Calculated properties

formula, space group, functional, result
hexagonal Sc3Pt2Cu3, "P-62m, #189", PET-OMat-S (machine-learned potential), cell volume V 139.1 Å³; number of formula units Z 1
rhombohedral Mg2ScSbO6, "R3, #146", DFT (r2SCAN), cell volume V (hexagonal axes) 329.2 Å³; number of formula units Z 3; volume per atom 10.97 Å³
Zr2N2O, I4/mmm, PBEsol+U, cell volume V 176.3 Å³; number of formula units Z 2
Sc6Ru6Ga17, Fm-3m, DFT (r2SCAN), cell volume V 1902 Å³; number of formula units Z 4